First-principles data

Crystal, Symmetry, Method, Result
Ba2Si3O8, P21/c, r²SCAN, electron DOS mass mde 0.48 m₀; 300 K effective density of conduction-band states NC 8.3e+18 cm⁻³; splitting between the lowest and second-lowest conduction bands 0.82 eV; effective mass of holes 49 m₀; hole DOS mass mdh 14 m₀; valence band effective density of states Nv at 300 K 1.3e+21 cm⁻³
C12H32Br2CoO10, "P-1, #2", r2SCAN+rVV10, electron DOS mass mde 18 m₀; 300 K effective density of conduction-band states NC 1.9e+21 cm⁻³; CB1–CB2 separation within the CBM spin channel 1.21 eV; hole DOS mass mdh 15 m₀; valence band effective density of states Nv at 300 K 1.5e+21 cm⁻³; splitting between the top valence band and the next same-spin band 0.03 eV
Rb3TaPo2S2, "Fmm2, #42", r2SCAN+rVV10, electron DOS mass mde 1.3 m₀; 300 K effective density of conduction-band states NC 3.5e+19 cm⁻³; splitting between the lowest and second-lowest conduction bands 0.19 eV; effective mass of holes 0.91 m₀; hole DOS mass mdh 2.2 m₀; valence band effective density of states Nv at 300 K 8.2e+19 cm⁻³
MoO3 (molybdenum trioxide), "P4/nmm, #129", r²SCAN, electron DOS mass mde 1.2 m₀; 300 K effective density of conduction-band states NC 3.4e+19 cm⁻³; splitting between the lowest and second-lowest conduction bands 1.53 eV; effective mass of holes 1.5 m₀; hole DOS mass mdh 4.6 m₀; valence band effective density of states Nv at 300 K 2.5e+20 cm⁻³
C5H9N2O8Sm, "C222_1, #20", r2SCAN+rVV10, electron DOS mass mde 8.6 m₀; 300 K effective density of conduction-band states NC 6.4e+20 cm⁻³; splitting between the lowest and second-lowest conduction bands 0.02 eV; effective mass of holes 8.4 m₀; hole DOS mass mdh 7.8 m₀; valence band effective density of states Nv at 300 K 5.5e+20 cm⁻³
K2Na2Gd4Nb2O13, "C2/c, #15", r²SCAN, electron DOS mass mde 14 m₀; 300 K effective density of conduction-band states NC 1.3e+21 cm⁻³; CB1–CB2 separation within the CBM spin channel 0.00 eV; effective mass of holes 3.6 m₀; hole DOS mass mdh 4.7 m₀; valence band effective density of states Nv at 300 K 2.5e+20 cm⁻³
GeTeBr, "C2/m, #12", r2SCAN+rVV10, electron DOS mass mde 0.52 m₀; 300 K effective density of conduction-band states NC 9.5e+18 cm⁻³; splitting between the lowest and second-lowest conduction bands 0.67 eV; effective mass of holes 0.38 m₀; hole DOS mass mdh 2.0 m₀; valence band effective density of states Nv at 300 K 6.8e+19 cm⁻³
SiO2 (silica), "Ia-3d, #230", r²SCAN, electron DOS mass mde 0.55 m₀; 300 K effective density of conduction-band states NC 1e+19 cm⁻³; splitting between the lowest and second-lowest conduction bands 2.56 eV; effective mass of holes 7.7 m₀; hole DOS mass mdh 22 m₀; valence band effective density of states Nv at 300 K 2.5e+21 cm⁻³
KZn2TlSb2, "P-3m1, #164", r2SCAN+rVV10, electron DOS mass mde 0.61 m₀; 300 K effective density of conduction-band states NC 1.2e+19 cm⁻³; splitting between the lowest and second-lowest conduction bands 0.64 eV; effective mass of holes 0.43 m₀; hole DOS mass mdh 0.97 m₀; valence band effective density of states Nv at 300 K 2.4e+19 cm⁻³
Sr2LaAgTe4, "P2/m, #10", r2SCAN+rVV10, electron DOS mass mde 0.76 m₀; 300 K effective density of conduction-band states NC 1.7e+19 cm⁻³; splitting between the lowest and second-lowest conduction bands 1.17 eV; effective mass of holes 0.59 m₀; hole DOS mass mdh 1.0 m₀; valence band effective density of states Nv at 300 K 2.6e+19 cm⁻³
Li4ZrF8, "Pnma, #62", r²SCAN, electron DOS mass mde 6.7 m₀; 300 K effective density of conduction-band states NC 4.3e+20 cm⁻³; splitting between the lowest and second-lowest conduction bands 0.00 eV; effective mass of holes 4.0 m₀; hole DOS mass mdh 7.5 m₀; valence band effective density of states Nv at 300 K 5.1e+20 cm⁻³
Eu(BH4)3, "Fm-3c, #226", r²SCAN, electron DOS mass mde 16 m₀; 300 K effective density of conduction-band states NC 1.5e+21 cm⁻³; CB1–CB2 separation within the CBM spin channel 3.90 eV; effective mass of holes 2.6 m₀; hole DOS mass mdh 3.8 m₀; valence band effective density of states Nv at 300 K 1.8e+20 cm⁻³
In3AsTeSe2, "Cm, #8", r2SCAN+rVV10, electron DOS mass mde 0.11 m₀; 300 K effective density of conduction-band states NC 9.5e+17 cm⁻³; splitting between the lowest and second-lowest conduction bands 0.85 eV; effective mass of holes 0.75 m₀; hole DOS mass mdh 2.5 m₀; valence band effective density of states Nv at 300 K 9.8e+19 cm⁻³
K2MnHf3S8, "R3m, #160", r2SCAN+rVV10, electron DOS mass mde 2.0 m₀; 300 K effective density of conduction-band states NC 6.9e+19 cm⁻³; CB1–CB2 separation within the CBM spin channel 0.00 eV; effective mass of holes 2.1 m₀; hole DOS mass mdh 4.0 m₀; valence band effective density of states Nv at 300 K 2e+20 cm⁻³
C5H9Cl2N3, P21/c, r2SCAN+rVV10, electron DOS mass mde 7.8 m₀; 300 K effective density of conduction-band states NC 5.4e+20 cm⁻³; splitting between the lowest and second-lowest conduction bands 0.00 eV; effective mass of holes 6.0 m₀; hole DOS mass mdh 6.6 m₀; valence band effective density of states Nv at 300 K 4.3e+20 cm⁻³
C7H12O4, "C2, #5", r2SCAN+rVV10, electron DOS mass mde 8.6 m₀; 300 K effective density of conduction-band states NC 6.3e+20 cm⁻³; splitting between the lowest and second-lowest conduction bands 0.08 eV; effective mass of holes 6.4 m₀; hole DOS mass mdh 5.5 m₀; valence band effective density of states Nv at 300 K 3.2e+20 cm⁻³
huanghoite-(Ce) (BaCe(CO3)2F), -, r2SCAN+U, electron DOS mass mde 16 m₀; 300 K effective density of conduction-band states NC 1.6e+21 cm⁻³; CB1–CB2 separation within the CBM spin channel 0.00 eV; energy separation to the opposite-spin conduction band minimum 0.89 eV; hole DOS mass mdh 30 m₀; valence band effective density of states Nv at 300 K 4.2e+21 cm⁻³
Ge2TeSe, Pmc21, r2SCAN+rVV10, electron DOS mass mde 0.56 m₀; 300 K effective density of conduction-band states NC 1e+19 cm⁻³; splitting between the lowest and second-lowest conduction bands 0.10 eV; effective mass of holes 0.21 m₀; hole DOS mass mdh 1.0 m₀; valence band effective density of states Nv at 300 K 2.5e+19 cm⁻³
PmSeCl, "P2_1/m, #11", r2SCAN+rVV10, electron DOS mass mde 2.7 m₀; 300 K effective density of conduction-band states NC 1.1e+20 cm⁻³; splitting between the lowest and second-lowest conduction bands 0.30 eV; effective mass of holes 0.51 m₀; hole DOS mass mdh 1.4 m₀; valence band effective density of states Nv at 300 K 4.1e+19 cm⁻³
Ba2YWO6, "P4_2/m, #84", r2SCAN+U, electron DOS mass mde 0.92 m₀; 300 K effective density of conduction-band states NC 2.2e+19 cm⁻³; CB1–CB2 separation within the CBM spin channel 0.00 eV; energy separation to the opposite-spin conduction band minimum 0.43 eV; effective mass of holes 3.6 m₀; hole DOS mass mdh 6.9 m₀
NaAgGeF6, P-31c, r²SCAN, electron DOS mass mde 0.56 m₀; 300 K effective density of conduction-band states NC 1.1e+19 cm⁻³; splitting between the lowest and second-lowest conduction bands 1.58 eV; effective mass of holes 7.0 m₀; hole DOS mass mdh 22 m₀; valence band effective density of states Nv at 300 K 2.6e+21 cm⁻³
RbTlF4, Pbcm, r²SCAN, electron DOS mass mde 0.74 m₀; 300 K effective density of conduction-band states NC 1.6e+19 cm⁻³; splitting between the lowest and second-lowest conduction bands 1.28 eV; effective mass of holes 3.5 m₀; hole DOS mass mdh 3.4 m₀; valence band effective density of states Nv at 300 K 1.6e+20 cm⁻³
Cs2NaCmF6, "Fm-3m, #225", r²SCAN, electron DOS mass mde 30 m₀; 300 K effective density of conduction-band states NC 4.1e+21 cm⁻³; CB1–CB2 separation within the CBM spin channel 0.32 eV; energy separation to the opposite-spin conduction band minimum 0.44 eV; hole DOS mass mdh 34 m₀; valence band effective density of states Nv at 300 K 5.1e+21 cm⁻³
Ga6GeTe10, "C2, #5", r2SCAN+rVV10, electron DOS mass mde 1.2 m₀; 300 K effective density of conduction-band states NC 3.3e+19 cm⁻³; splitting between the lowest and second-lowest conduction bands 0.13 eV; effective mass of holes 0.95 m₀; hole DOS mass mdh 1.4 m₀; valence band effective density of states Nv at 300 K 4e+19 cm⁻³